compound; symmetry; theory; result
Sr6Zn2Al intermetallic; Immm; r2SCAN; "energy above hull (E_hull) 34 meV/atom; crystal binding energy relative to isolated atoms 2.04 eV/atom; DOS at the Fermi level 0.66 per eV per atom; unenhanced Sommerfeld coefficient γ 13.95 mJ/(mol K²); mass density 3.30 g/cm^3"
BaRh2 intermetallic; P63/mmc; r2SCAN; "energy above hull (E_hull) 61 meV/atom; crystal binding energy relative to isolated atoms 4.44 eV/atom; DOS at the Fermi level 0.98 per eV per atom; unenhanced Sommerfeld coefficient γ 6.90 mJ/(mol K²); mass density 9.38 g/cm^3"
bismuth scandium oxide BiScO3; R-3; r2SCAN; "S_vib at 50 K 12.5 J/(mol K); S_vib at 100 K 34.5 J/(mol K); S_vib at 200 K 81.0 J/(mol K); S_vib at 298 K 119.0 J/(mol K); S_vib at 600 K 198.0 J/(mol K); S_vib at 1000 K 259.5 J/(mol K)"
AgZnSb; C2/m; r2SCAN; "energy above hull (E_hull) 78 meV/atom; crystal binding energy relative to isolated atoms 2.28 eV/atom; DOS at the Fermi level 0.11 per eV per atom; unenhanced Sommerfeld coefficient γ 0.75 mJ/(mol K²); mass density 7.22 g/cm^3; ΔEf with SOC 0.012 eV/atom"